Computed values

[DFT (r2SCAN)] orthorhombic perovskite sodium metatantalate in Pnma: mass per unit volume = 7.15 g/cm3, energy above the convex hull of competing phases = -56 meV per atom, E_coh = 6.41 eV per atom [experiment: density 7.127 g/cm³ (single crystal)]
[DFT (r2SCAN)] Li4Sr3Sb4 in Immm: mass per unit volume = 4.48 g/cm3, energy above the convex hull of competing phases = -15 meV per atom, E_coh = 3.03 eV per atom, total DOS at the Fermi energy = 0.09 per eV per atom [experiment: density 4.52 g/cm³ (single crystal, measured density)]